Computed values

Q: What does r²SCAN+rVV10 give for 1L h-BN/Nb (110)?
A: The unrelaxed work of separation is 0.963 J/m², the spacing is 2.453 Å, the work function of the contact is 4.678 eV and the change of vacuum level on adding the sheet is -1.392 eV.

Task: estimate the r²SCAN+rVV10 result for 1L PtS2/PdTe2.
Answer: unrelaxed work of separation 0.280 J/m², spacing 3.27 Å, work function of the contact 4.79 eV and change of vacuum level on adding the sheet 0.243 eV